formula & symmetry & system & method & remark & result & expt. \\
\hline
hexagonal Ba$_2$SrGa$_2$Al$_3$ intermetallic & P6$_3$/mmc & - & r2SCAN & - & reflectivity at 450 nm 51 %; reflectivity at 550 nm 51 %; reflectivity at 633 nm 53 %; reflectivity at 650 nm 55 % & - \\
trigonal Pb$_3$Zn$_3$WO$_6$(PO$_4$)$_2$ & P321 & - & r2SCAN & - & energy above hull (E$_{hull}$) 0.0 meV per atom; cohesion energy 4.94 eV/atom; ρ$_{calc}$ 6.76 g cm⁻³; DFT+SOC formation energy -1.968 eV/atom & - \\
NbCu3Al & Cmcm & +1.5% uniaxial strain along [001], other dimensions held & r2SCAN & - & ⟨d$_{NN}$⟩ 2.565 Å; d$_{min}$(Nb–first shell) 2.635 Å; first-shell Nb bond distance (max.) 3.245 Å & - \\
orthorhombic Na$_2$AlF$_5$ (sodium aluminum fluoride) & Cmcm & - & r2SCAN & - & volume 13.5 Å^3/atom & - \\
Cs2InBiI6 & R-3 & (10-10) surface, 10.2 Å film & HSE06 & - & surface IP 5.49 eV & - \\
orthorhombic HfZrSb (hafnium zirconium antimonide) & Pnma & - & r2SCAN & - & volume 22.3 Å^3/atom & - \\
orthorhombic Sr$_3$SnBi$_3$ intermetallic & Pnma & - & r²SCAN+rVV10 & - & ΔE$_f$ -0.85 eV/atom & - \\
scheelite-type LuVO$_4$ & I4$_1$/a & temp. 600 K & r2SCAN & - & median mean free path of heat-carrying phonons 15 nm; median speed of heat-carrying phonons 2.9 km s⁻¹; thermal-conductivity-weighted median phonon lifetime 3.8 ps & - \\
amorphous Si$_{24}$C$_{48}$N$_{11}$H$_{17}$ (at.%, mass density 2.018 g cm⁻³) & - & - & r²SCAN+rVV10 & a learned potential made the glass; this method failed its lab check; its conductivities tend to be low & Allen-Feldman thermal conductivity at 300 K 0.841 W/m·K; thermal diffusivity (300 K) 0.497 mm²/s & - \\
orthorhombic Ca$_2$MgAl$_2$ intermetallic & Immm & - & r2SCAN & - & spectral width of the hyperbolic regime 0.00 eV; average interband ε₂ between 800 and 2500 nm 31 & - \\
cubic Li$_3$Pb intermetallic & Fm$\bar{3}$m & 3 GPa & HSE06 & without LO-TO splitting & maximum zone-center phonon frequency (no LO-TO splitting) 378 cm-1 & - \\
Ta2Sb2S7 & Imm2 & - & r²SCAN+rVV10 & - & electron DOS mass m$_{de}$ 0.69 mₑ; conduction band effective density of states N$_c$ at 300 K 1.4e+19 cm^-3; gap to the next-higher conduction band 0.94 eV; hole eff. mass 1.8 mₑ; m$_{dh}$* 3.1 mₑ; VB effective density of states at 300 K 1.4e+20 cm^-3 & - \\
Ir3Ga2Al & P4/mmm & - & PBEsol & - & average DOS within approximately ±0.2 eV of the Fermi level 0.379 states/eV per atom; isotropic shear modulus μ (Hill approximation) 74.14 GPa; Hill-averaged Young's modulus 202.0 GPa; second-order elastic constant C$_{11}$ 322.1 GPa; second-order elastic constant C$_{12}$ 202.7 GPa; second-order elastic constant C$_{13}$ 211.2 GPa & - \\
wurtzite GaN & P6$_3$mc & Li replacing Ga paired with Si replacing Ga & r2SCAN & - & pairing energy (> 0 is attractive) for $\mathrm{Li_{Ga}}^{×}$ + $\mathrm{Si_{Ga}}^{•}$ -> ($\mathrm{Li_{Ga}}$–$\mathrm{Si_{Ga}}$)$^{•}$ 0.39 eV; pairing energy (> 0 is attractive) for $\mathrm{Li_{Ga}}$′ + $\mathrm{Si_{Ga}}^{•}$ -> ($\mathrm{Li_{Ga}}$–$\mathrm{Si_{Ga}}$)$^{×}$ 0.71 eV; pairing energy (> 0 is attractive) for $\mathrm{Li_{Ga}}$′′ + $\mathrm{Si_{Ga}}^{•}$ -> ($\mathrm{Li_{Ga}}$–$\mathrm{Si_{Ga}}$)′ 1.08 eV & - \\
Fm-3m RbF(100) on F-43m CdS(110) & - & - & r²SCAN+rVV10 with HSE06 band edges & - & valence band offset E$_v$(RbF) − E$_v$(CdS) -2.75 eV; conduction band offset E$_c$(RbF) − E$_c$(CdS) 2.88 eV & - \\
Mo(S$_{1-x}$Se$_x$)$_2$ (x = 0.257) & R3m & statistically disordered mixed crystal & HSE06 & - & calculated band gap 1.46 eV & - \\
cubic VN (100)/monoclinic ZrO$_2$ (110) stack & - & - & r²SCAN+rVV10 & this method failed a lab check: work of separation & work of interfacial separation 1.56 J/m2 & - \\
CaPd5 & P6/mmm & - & r2SCAN & - & number of electrons in occupied 4d states per Pd atom 9.4; band center ε_4d − E$_F$ of occupied Pd states -2.57 eV & - \\
LaPd2Bi & P63/mmc & - & r2SCAN & - & number of electrons in occupied 6s states per Bi atom 1.6; band center ε_6s − E$_F$ of occupied Bi states -11.29 eV; number of electrons in occupied 6p states per Bi atom 3.4; band center ε_6p − E$_F$ of occupied Bi states -2.91 eV & - \\
BaAgBiS3 & P21/m & - & HSE06 & - & calculated band gap 1.94 eV & - \\
tetragonal Sc$_2$RuIn intermetallic & P4/mmm & 1.5 GPa & r2SCAN & without LO-TO splitting & maximum zone-center phonon frequency (no LO-TO splitting) 303 cm-1 & - \\
monoclinic KMgVCl$_6$ (potassium magnesium vanadium chloride) & C2/c & - & r²SCAN+U+rVV10 & - & volume 26.1 Å^3/atom & - \\
Cs2CeYSe4 & P-3m1 & - & r²SCAN+rVV10 & - & ΔE$_f$ -2.03 eV/atom & - \\
marshite (CuI) & - & - & vdW-DF-cx & - & ΔE$_f$ -0.09 eV/atom & formation enthalpy -68 kJ/mol (zincblende) \\
rhombohedral RbTmO$_2$ (0001) grown on tetragonal ScVO$_4$ (100) & - & - & r²SCAN+rVV10 with HSE06 band edges & 4f levels left out & valence band offset E$_v$(RbTmO$_2$) − E$_v$(ScVO$_4$) 3.01 eV; conduction band offset E$_c$(RbTmO$_2$) − E$_c$(ScVO$_4$) 3.99 eV & - \\
Sc4IrGa12 & Im-3m & (211) surface & r2SCAN & - & surface energy 1.23 J/m2 & - \\
monoclinic IrSb$_2$ (iridium antimonide) & P2$_1$/c & (010) surface plane, Sb termination above Ir, from the bulk band edges & r2SCAN & - & surface IP 5.05 eV & - \\
Sc2ZrRu3 & P4/mmm & - & r2SCAN & - & imaginary part of the interband dielectric function at 0.5 eV 29; imaginary part of the interband dielectric function at 0.75 eV 17; imaginary part of the interband dielectric function at 1 eV 5.4; imaginary part of the interband dielectric function at 1.25 eV 4.3; imaginary part of the interband dielectric function at 1.5 eV 11; imaginary part of the interband dielectric function at 2 eV 17 & - \\
MgCdTaPd9 & I4/mmm & - & HSE06 & - & average DOS within approximately ±0.4 eV of the Fermi level 0.431 states/eV per atom & - \\
hexagonal CaMgGa$_4$ intermetallic & P$\bar{6}$m2 & - & r2SCAN & - & reflectivity at 450 nm 69 %; reflectivity at 550 nm 70 %; reflectivity at 633 nm 63 %; reflectivity at 650 nm 63 % & - \\
orthorhombic FePt$_3$B$_2$ (iron platinum boride) & Fmm2 & - & HISS & - & volume 11.8 Å^3/atom & - \\
AgBi2VO6 & R3 & - & r2SCAN & - & ΔE$_f$ -1.53 eV/atom & - \\